Simulation summary

r²SCAN+U gives Li2MnO8S2 in P21/c an electrons per atom (filled shells, Mn 3d) of 5.2, a band centre from the valence band top (filled shells, Mn 3d) of -1.84 eV, an electrons per atom (filled shells, S 3p) of 1.2, a band centre from the valence band top (filled shells, S 3p) of -7.12 eV, an electrons per atom (filled shells, O 2p) of 5.0 and a band centre from the valence band top (filled shells, O 2p) of -3.83 eV.
DFT (r2SCAN) predicts that CGaMoTi in P-6m2 has a mean interband ε2 from 800 to 2500 nm of 30.
DFT (r2SCAN) gives PbS3SnTl2 in Cm a volume of 28 Å³/atom.
r²SCAN+D3(BJ) gives PtS2Se2Sn in P-3m1 (+1% biaxial strain in the (0001) plane) an energy relative to the unstrained cell of 2.212 meV/atom and a mean in-plane stress, positive in tension of 1.561 GPa.
DFT (r2SCAN) gives AgIn2Zn in R-3m a reflectance (450 nm) of 82 %, a reflectance (550 nm) of 81 %, a reflectance (633 nm) of 81 % and a reflectance (650 nm) of 80 %.
HSE06 + spin-orbit coupling predicts that BaCaAg2P2 in P-3m1 has a undoped conductivity over relaxation time (300 K) of 5.2e-05 ×10¹⁸ per Ω m s, a undoped conductivity over relaxation time (600 K) of 0.035 ×10¹⁸ per Ω m s and a undoped conductivity over relaxation time (900 K) of 0.39 ×10¹⁸ per Ω m s.
r²SCAN shifted to the HSE06 gap predicts that Na2BiCuF8 in P-1 has a refractive index at long wavelengths of 1.78, an electronic permittivity of 3.15, a refractive index at 589 nm of 1.57, a birefringence at long wavelengths of 0.537, a birefringence at 589 nm of 0.222 and an onset of direct absorption at 1 per μm of 1.51 eV.
r²SCAN+SOC predicts that CGaSc2 in R3m has a volume of 17 Å³/atom.
DFT (r2SCAN) gives O7S2Zn2 in P-1 a rms displacement at 298 K (O, a) of 0.120 Å, a rms displacement at 298 K (O, b) of 0.116 Å and a rms displacement at 298 K (O, c) of 0.107 Å.
DFT (r2SCAN) gives La3Ru in Pnma a mean on site force constant (La) of 56 N/m and a mean on site force constant (Ru) of 36 N/m.
r²SCAN+U predicts that BaF6KTi in C2/c has an energy above hull of 63 meV/atom and a density of 3.40 g/cm³.
DFT (r2SCAN) gives the Cu2S3SiTeZn (010) surface in Cm (top layer S, then Cu) a tensile surface stress averaged over directions of 0.2 N/m.
DFT (r2SCAN) gives Ir3Ge7-type Mo3Sb7 a formation energy of 0.0 eV/atom.
G0W0 from r²SCAN predicts that Ba2TiNb4O9 in P4/mmm has a narrowing of the bands at the Fermi level by G0W0 from r2SCAN of -11 %, an occupied bandwidth by G0W0 from r2SCAN of 9.09 eV and a quasiparticle weight Z at the Fermi level by G0W0 from r2SCAN of 0.65.
DFT (r2SCAN) gives AgMgZn in P-6m2 a reflectance (450 nm) of 75 %, a reflectance (550 nm) of 69 %, a reflectance (633 nm) of 69 % and a reflectance (650 nm) of 74 %.
DFT (r2SCAN) gives the 119Sn Mössbauer spectrum of BiPd5Sn in P4/mmm an isomer shift against CaSnO3 or SnO2 (Sn) of 1.60 mm/s, a quadrupole splitting (Sn) of 0.37 mm/s, a field gradient Vzz (Sn) of -4.49 ×10²¹ V/m² and a field gradient's asymmetry (Sn) of 0.00.
DFT (r2SCAN) predicts that the point defect Cr_Si in a-Si3N4 (mean over sites) (remark: the same calculation in HSE06 failed its lab check in oxides; a learned potential made the glass) has a transition level above valence band (0/-1) of 1.47 eV and a transition level above valence band (-1/-2) of 2.73 eV.
DFT (r2SCAN) predicts that PtRh2Sn4 in R-3m has a mean Bader basin volume (Rh) of 20.0 Å³, a mean Bader basin volume (Pt) of 22.9 Å³ and a mean Bader basin volume (Sn) of 19.9 Å³.
DFT (PBEsol) predicts that CdLiYb in P-6m2 (-3% uniaxial strain along [11-20]) (remark: 4f levels left out) has a calculated band gap of 0.0 eV.
DFT (r2SCAN) gives Cu2Pd9Sc in P4/mmm a resistivity times mean free path along worst axis of 13.9 ×10⁻¹⁶ Ω m².
DFT (r2SCAN) gives Pd8AlGe2 in Immm an interband ε2 (0.5 eV) of 48, an interband ε2 (0.75 eV) of 38, an interband ε2 (1 eV) of 37, an interband ε2 (1.25 eV) of 34, an interband ε2 (1.5 eV) of 29 and an interband ε2 (2 eV) of 21.
r²SCAN+rVV10 with HSE06 band edges predicts that P21/m HfTe3(10-1) on P42/mnm ZnF2(100) (remark: this method failed a lab check: a barrier's change between two metals on one substrate) has an electron barrier of 0.86 eV and a hole barrier of 5.30 eV.
r²SCAN shifted to the HSE06 gap predicts that B5CaLaO10 in P21/c has an onset of direct absorption at 1 per μm of 7.41 eV, a calculated onset above band gap of 0.11 eV, an onset of direct absorption at 10 per μm of 8.00 eV, a direct absorption at 589 nm of 0.00 per μm and an efficiency of an ideal solar cell 0.5 μm thick by direct absorption of 0.0 %.
DFT (r2SCAN) gives the Au8Ir (110) surface in I4/mmm a surface energy of 1.1 J/m2.